SrGaSnH (space group P3m1, no. 156) by DFT (r2SCAN) → energy relative to the most stable decomposition products -13 meV per atom, cohesive energy 3.11 eV/atom
Li$_3$Ca$_4$IrN$_4$ (space group Pmmm, no. 47) by DFT (r2SCAN) → energy relative to the most stable decomposition products 3 meV per atom, cohesive energy 4.05 eV/atom
Cs2SrPbF6 (space group Pc) by DFT (r2SCAN) → energy relative to the most stable decomposition products 11 meV per atom
hexagonal TlZrN₂ (space group P6₃/mmc, hexagonal) by DFT (r2SCAN) → energy relative to the most stable decomposition products 536 meV per atom, D(E$_F$) 0.44 per eV per atom
LiInGeTe4 (space group I-4) by r²SCAN+rVV10 → energy relative to the most stable decomposition products 29 meV per atom
HfZrCu (space group Ima2) by DFT (r2SCAN) → energy relative to the most stable decomposition products 47 meV per atom, D(E$_F$) 1.23 per eV per atom
TlScSe2 (space group P-3m1) by r²SCAN+rVV10 → energy relative to the most stable decomposition products 26 meV per atom
Li$_4$CuCl$_5$ (space group Cmmm, no. 65) by r²SCAN+rVV10 → energy relative to the most stable decomposition products 38 meV per atom
LiSi(HF$_2$)F$_4$ (space group C2/c, no. 15) by r²SCAN+rVV10 → energy relative to the most stable decomposition products 39 meV per atom
CuS (space group Fm$\bar{3}$m, no. 225) by DFT-PBE → energy relative to the most stable decomposition products 124 meV per atom
BaAgO$_3$ (space group Pm$\bar{3}$m, no. 221) by DFT (r2SCAN) → energy relative to the most stable decomposition products 168 meV per atom, D(E$_F$) 0.60 per eV per atom
NaH (space group P63/mmc) by DFT (r2SCAN) → energy relative to the most stable decomposition products 37 meV per atom